DFT results

- tetragonal AlScIn2N4 [I-4m2, tetragonal]: MACE-MPA-0 (machine-learned potential) formation energy -0.55 eV per atom
- Pd6Cu2B [P-3m1]: r²SCAN volume 13.7 Å³ per atom
- rhombohedral PbRuO3 [R3m, rhombohedral]: WC (remark: not the ground state) volume 12.4 Å³ per atom
- trigonal Eu2H2O [P-3m1, trigonal]: r²SCAN density 7.27 g/cm³, cohesive energy 3.96 eV/atom, states at Fermi level 0.515 per eV per atom